{"formula": "hexagonal Zr(10-11) deposited on cubic BAs(110)", "xc": "r2SCAN+rVV10", "shortest interfacial contact distance [angstrom]": 2.31, "interface dipole [eV]": -0.981}
{"formula": "monoclinic TaAs2(10-1) deposited on trigonal BaMg2Bi2(0001)", "xc": "r2SCAN+rVV10", "shortest interfacial contact distance [angstrom]": 2.60}